Calculations on lanthanum iridium oxide (La2IrO6) in P2_12_12_1, #19 with a learned potential, harmonic, on a structure that the potential relaxed and DFT didn't yield an edge ratio ν_high/ν_low of the lowest-lying vibrational band gap predicted by an ML potential (1 for a gapless spectrum) of 1.08, a MLIP zero-point energy E_ZPE of 60.2 meV atom⁻¹ and a S_vib (298 K, MLIP) of 207.0 J/(mol K).

With r2SCAN, we obtain for AuZnSb2 in Cm an E_hull of 116 meV atom⁻¹, an atomisation energy per atom of 2.50 eV/atom, a DOS at EF of 0.36 per eV per atom, a γ_band of 3.36 mJ/(mol K²), a density of 8.98 g/cm3 and a formation energy with SOC of -0.002 eV/atom.

With PBEsol, quasi-harmonic to first order, at constant pressure, with the electrons' part, if any, we obtain for cobalt(IV) oxide (CoO2) in Pnnm, #58 a heat capacity at constant pressure at 300 K by PBEsol of 52.5 J/(mol K).

With PBEsol, we obtain for the Cu-Pd-Sn compound Cu2PdSn in P4/mmm, #123 an average linear thermal expansion coefficient at 300 K of 16.31 ppm/°C, a mean Gruneisen parameter ⟨γ⟩ (300 K) of 2.596, a heat capacity Cp at 300 K of 101.08 J/(mol K) and a S(298.15 K) of 156.68 J/(mol K).

With r2SCAN+rVV10, we obtain for a-Zn0.31Mg0.3In0.29Ga0.1O1.2 (remark: a learned potential made the glass) a vibrational entropy at 300 K of 2.49 k_B per atom and a phonon zero-point energy of 63.6 meV atom⁻¹.

Calculations on the Sr-Ag-Ga-Sn compound Sr2AgGa4Sn3 in P-4m2, #115 with r2SCAN yield an E_hull of 90 meV atom⁻¹, an atomisation energy per atom of 3.09 eV/atom, a DOS at EF of 0.36 per eV per atom, a γ_band of 8.4 mJ/(mol K²), a density of 6.10 g/cm3 and a formation energy with SOC of -0.335 eV/atom.

Calculations on Ti2Co5Cu in I4/mmm with PBEsol+DMFT yield a Sommerfeld coefficient γ of 55.168 mJ/(mol K²).

With r2SCAN, we obtain for CaZn2(O2)(PO4)2 in C2/c, #15 a constant-volume heat capacity at 50 K of 69 J/(mol K), a constant-volume heat capacity at 100 K of 138 J/(mol K), a constant-volume heat capacity at 200 K of 216 J/(mol K), a constant-volume heat capacity at 298 K of 261 J/(mol K), a constant-volume heat capacity at 600 K of 328 J/(mol K) and a constant-volume heat capacity at 1000 K of 354 J/(mol K).

With r2SCAN, we obtain for the Zr-Nb-Pt compound Zr2NbPt in Ama2, #40 an E_hull of 60 meV atom⁻¹, an atomisation energy per atom of 6.43 eV/atom, a DOS at EF of 0.74 per eV per atom, a γ_band of 7.04 mJ/(mol K²), a density of 10.23 g/cm3 and a formation energy with SOC of -0.565 eV/atom.

Calculations on ZrCo2Cu in P4/mmm with r2SCAN yield an E_hull of 194 meV atom⁻¹, an atomisation energy per atom of 4.79 eV/atom, a DOS at EF of 0.42 per eV per atom, a γ_band of 3.96 mJ/(mol K²) and a density of 8.67 g/cm3.

Calculations on a (010) slab of titanium nickel phosphide (Ti4Ni2P3) in Amm2, #38 (5.4 Å film) with PBEsol+DMFT yield a Sommerfeld coefficient γ of 38.151 mJ/(mol K²).

Calculations on ordered ScP0.5As0.5 in R-3m, #166 with r2SCAN yield a S(298.15 K) of 52.92 J/(mol K).